DFT results

Formula  Symmetry  Functional  Unit cell volume (4 atoms) [Å³]  Volume per atom [Å³]
Al2CoFe  P4/mmm, No. 123  r2SCAN meta-GGA  46.92  11.73